Q: What does r2SCAN+U give for Ca₃LaMn₄O₁₂ in Pm?
A: The shear modulus is 89.9 GPa, the Young's modulus is 232 GPa, the Poisson ratio is 0.29, the density is 5.15 g/cm³, the hydrostatic bulk modulus is 183 GPa and the universal anisotropy index is 0.18.

Q: What does DFT-r2SCAN give for Y4Pd3Pt in Pm?
A: The shear modulus is 29.7 GPa, the Young's modulus is 80.7 GPa, the Poisson ratio is 0.36, the density is 8.14 g/cm³, the hydrostatic bulk modulus is 92.9 GPa and the universal anisotropy index is 0.50.